InAlHfO5 (P-1) by r2SCAN+rVV10 => density 6.71 g/cm³, cohesive energy 6.40 eV/atom
GaGe3C3N (Pm) by r²SCAN => density 5.92 g/cm³, energy above competing phases 329 meV/atom, cohesive energy 5.09 eV/atom
SrY2BiSe6 (P63/mcm) by r²SCAN => density 4.84 g/cm³, energy above competing phases 119 meV/atom, cohesive energy 4.33 eV/atom, states at Fermi level 0.49 per eV per atom
Sc14TiS18 (C2/m) by r²SCAN => density 3.34 g/cm³, energy above competing phases 7 meV/atom, cohesive energy 5.63 eV/atom, states at Fermi level 0.41 per eV per atom
CoNi (R-3m) by r²SCAN => density 9.208 g/cm³, mean distance to the nearest neighbour 2.454 Å, lattice constant a 2.454 Å, lattice constant c 12.21 Å, shortest distance from Ni to another atom 2.454 Å
PbZrO4 (Cmmm) by r²SCAN => density 7.45 g/cm³, energy above competing phases 38 meV/atom, cohesive energy 5.63 eV/atom
CsLiS2 (Imm2) by HSE06 => density 2.239 g/cm³, mean distance to the nearest neighbour 2.505 Å, lattice constant a 4.173 Å, lattice constant b 7.455 Å, lattice constant c 9.724 Å, mean distance from the Li site to its 6 nearest neighbours 2.881 Å
Rb2Mo(IO3)6 (R-3) by r²SCAN => density 4.97 g/cm³
Ba2Sb2Te5 (P2_1) by r²SCAN => density 5.59 g/cm³, cohesive energy 3.28 eV/atom
B0.58Si0.42O1.08N0.42 glass by r2SCAN+rVV10 (remark: a learned potential made the glass) => density 2.147 g/cm³, Young's modulus 70.001 GPa, mean coordination of the cations 3.392, mean bond length 1.530 Å, formation energy -2.161 eV/atom
AgZrPd2 (P4/mmm) by PBEsol => density 10.24 g/cm³, mean distance to the nearest neighbour 2.807 Å, lattice constant a 3.415 Å, lattice constant c 5.727 Å, mean distance from the Ag site to its 8 nearest neighbours 2.807 Å
65.3In2O3·34.7GeO2 glass by r2SCAN+rVV10 (remark: a learned potential made the glass) => density 6.386 g/cm³, Young's modulus 98.377 GPa, mean coordination of the cations 5.434, mean bond length 2.095 Å, formation energy -1.779 eV/atom
HfTi3N (Pm-3m) by r²SCAN => density 7.41 g/cm³, cohesive energy 5.80 eV/atom, states at Fermi level 0.867 per eV per atom
Sc6Zn2N (R-3) by r²SCAN => density 4.05 g/cm³, energy above competing phases 48 meV/atom, cohesive energy 4.21 eV/atom, states at Fermi level 0.74 per eV per atom
Ag2AlBO4 (P42/nnm) by r²SCAN => density 5.72 g/cm³, energy above competing phases 145 meV/atom, cohesive energy 5.15 eV/atom
magnesium orthotitanate (P4_122) by r²SCAN => density 3.57 g/cm³, energy above competing phases 6 meV/atom, cohesive energy 5.94 eV/atom [expt.: density = 3.52 g/cm³ (tetragonal)]